First-principles data

At the r²SCAN+SOC level, triclinic TeSe3O (#1) (remark: The undoped crystal's own electrons and holes change the coefficient by 10 μV/K or more up to 10¹⁸ per cm³ at 900 K, and the second set's often at heavier doping and lower temperature too. Those values hang on the gap, and on giving electrons and holes the same relaxation time. r2SCAN usually makes a gap too narrow. HSE06 gives these bands a gap of 1.70 eV) shows a undoped conductivity over relaxation time (best conducting, 600 K) of 5.2e-05 ×10¹⁸ per Ω m s, a undoped conductivity over relaxation time (best conducting, 900 K) of 0.0052 ×10¹⁸ per Ω m s, a undoped conductivity over relaxation time (second, 600 K) of 3.1e-05 ×10¹⁸ per Ω m s, a undoped conductivity over relaxation time (second, 900 K) of 0.0033 ×10¹⁸ per Ω m s, a undoped conductivity over relaxation time (third, 600 K) of 2.3e-05 ×10¹⁸ per Ω m s and a undoped conductivity over relaxation time (third, 900 K) of 0.0022 ×10¹⁸ per Ω m s.
According to r2SCAN meta-GGA, a dilute Fe solute in C54 TiGe2 (Fddd) (remark: it replaces Ge) has a heat of solution at saturation of 1.24 eV, a change of volume of -0.3 Å³ per solute atom and a solute moment of 3.0 μB.